First-principles data

Compound	Space group	Case	Method	Remark	Result
LiCaNb2O6F	I-4m2	-	DFT-r2SCAN	-	energy above hull 71 meV/atom; cohesive energy 6.20 eV/atom; density 3.99 g/cm³
ordered In0.2Ga0.8P	I-4m2, #119	-	GFN1-xTB (tight binding)	-	shear modulus (Hill average) 37.04 GPa; Young's modulus (Hill average) 94.77 GPa; elastic constant C11 126.3 GPa; elastic constant C12 32.81 GPa; elastic constant C13 54.61 GPa; elastic constant C33 107.7 GPa
amorphous Ga70Si30 oxide	-	-	r2SCAN+rVV10	a learned potential made the glass; this method failed its lab check; its conductivities tend to be low	Allen-Feldman thermal conductivity at 300 K 0.709 W/(m K); thermal diffusivity at 300 K 0.318 mm²/s
Ca2YC6	C2/m	(112) surface	DFT-r2SCAN	-	surface energy 0.56 J/m2
chalcopyrite AlCuTe2	-	Al_{Cu}, Δμ at the growth limit of lowest defect ΔH_f	r2SCAN+rVV10 with HSE06 band edges	further charges may be stable	formation energy with Fermi level at valence band top (charge +2) -0.07 eV; formation energy with Fermi level at valence band top (charge +1) 1.33 eV; formation energy with Fermi level at valence band top (charge 0) 2.16 eV; formation energy with Fermi level at valence band top (charge -1) 4.40 eV; formation energy with Fermi level at valence band top (charge -2) 6.66 eV; formation energy with Fermi level at valence band top (charge -3) 9.02 eV
Mn3MoNbP5	P63mc, #186	-	r2SCAN+rVV10	-	density 5.96 g/cm³; energy above competing phases 22 meV/atom; cohesive energy 4.80 eV/atom; states at Fermi level 0.49 per eV per atom
ordered Ti0.5Hf0.5O2	I41/a, #88	lattice parameters set to TiGeO4 values	SevenNet-0 (machine-learned potential)	without LO-TO splitting	highest zone-center phonon 798 cm-1
Pd3Ni2Pt4	Immm, #71	-	PBEsol+DMFT	-	largest lasting moment of a d shell in the paramagnet 0.572 μB; largest instantaneous moment of a d shell 1.059 μB; mass enhancement of the quasiparticles 1.594